Calculated properties

Bi2MnTe4 [R-3m]
functional: r²SCAN+rVV10
effective mass of electrons: 0.40 m₀

Ag2CaCl6Na2 [C2/m]
functional: r²SCAN+rVV10
effective mass of electrons: 0.41 m₀

CsCuTe [P63/mmc]
functional: DFT (PBEsol)
remark: doubtful
effective mass of electrons: 0.41 m₀

As2CaO8Sn [C2/m]
functional: DFT (PBEsol)
effective mass of electrons: 0.44 m₀

BaCuLaSe2Te [Cmcm]
functional: r²SCAN+rVV10
effective mass of electrons: 0.65 m₀

CuKS4Tb2 [Cmcm]
functional: DFT (r2SCAN)
effective mass of electrons: 0.65 m₀

B2KO6RaY [R3m]
functional: DFT (r2SCAN)
effective mass of electrons: 0.47 m₀

I3OW [P42/mnm]
functional: r²SCAN+U+rVV10
effective mass of electrons: 0.93 m₀

Mg4SSe2Te [C222], +0.8% uniaxial strain along [001]
functional: DFT (PBEsol)
effective mass of electrons: 0.20 m₀

NaPSe3 [C2/m]
functional: DFT (r2SCAN)
remark: doubtful
effective mass of electrons: 1.23 m₀

IrMgO6Y2 [P21/c]
functional: DFT (r2SCAN)
effective mass of electrons: 12.00 m₀

BF4Rb [Cmcm]
functional: DFT (r2SCAN)
effective mass of electrons: 0.64 m₀

Ag2Br8Mn3 [R-3m]
functional: r²SCAN+U+rVV10
effective mass of electrons: 0.31 m₀

O9Pa2PuRb3 [P-3m1]
functional: DFT (r2SCAN)
effective mass of electrons: 26.00 m₀

O6SeSm2 [P21/c]
functional: DFT (r2SCAN)
effective mass of electrons: 1.10 m₀

Ba2GeO2S2 [P21/m]
functional: DFT (r2SCAN)
effective mass of electrons: 0.63 m₀